BaCa4Se5 (space group R-3m) (temperature: 300, bands: hse06, carriers: holes, doping: 19) was studied in AMSET (r2SCAN's bands fitted to HSE06's, with spin-orbit coupling), where its S (AMSET, p = 10¹⁹ cm⁻³, T = 300 K) equals 263 μV K⁻¹.

Within r2SCAN meta-GGA, CaPt5 (space group P6/mmm) is found to have a ħω_p of 5.02 eV, an rms band velocity at the Fermi level of 5.86 ×10⁵ m/s, a figure of merit ρ_0λ of 12.3 ×10⁻¹⁶ Ω m², an ω_p,min of 4.72 eV, a maximum plasma energy ħω_p of 5.56 eV and a ρλ product along the best axis of 9.21 ×10⁻¹⁶ Ω m².

Within r2SCAN meta-GGA, orthorhombic aluminium orthovanadate (AlVO4) (space group Cmcm, orthorhombic) is found to have a lowest zone-centre optic mode frequency (negative when imaginary) of 189.7 cm^-1, a Tr(κ_L)/3 at 300 K of 22.56 W m-1 K-1 and an average κ_L at 300 K (isotopically pure) of 22.60 W m-1 K-1.

tetragonal iron palladium (FePd) (space group I41/amd, tetragonal) (+1% biaxial strain parallel to (001)) was studied in GGA-PBEsol, where its theoretical E_g equals 0.00 eV.